Li3B7O12 [P-1], holes by HSE06 + spin-orbit coupling (remark: The holes are so heavy that they may hop rather than move in bands, which the calculation assumes) → maximum PF/τ at 300 K 5.9 ×10¹⁰ W/(m K² s), maximum PF/τ at 600 K 5.4 ×10¹⁰ W/(m K² s), maximum PF/τ at 900 K 5.7 ×10¹⁰ W/(m K² s)
beta-NaFeO2-type magnesium tin nitride by r2SCAN → average ħω_LO 82 meV
Ba2F8LiNOTh2 [I-4m2] by r2SCAN → ε∞ (r2SCAN) 3.22
cubic Rb2TeCl6(100) with a eulytine-type Bi4Ge3O12(100) overlayer by r²SCAN+rVV10 → shortest nearest-neighbor distance across the interface 2.00 Å